DFT results

Fe3CoPd12 (space group P4/mmm) was studied in DFT-r2SCAN, where its spin polarization of the current equals 62 %.
I₆LaPu₂ (space group C2/m) was studied in r2SCAN+rVV10, where its spin polarization of the current equals -43 %.
AsCoNdO (space group P4/nmm) was studied in DFT-r2SCAN, where its spin polarization of the current equals 42 %.
Within DFT-r2SCAN, O₇RuSnSr₃ (space group I4mm) is found to have a spin polarization of the current of -72 %.
Sr28In11 (space group Imm2) was studied in DFT-r2SCAN, where its spin polarization of the current equals 97 %.
NbTe₂ (space group P-6m2) was studied in r2SCAN+rVV10, where its spin polarization of the current equals -10 %.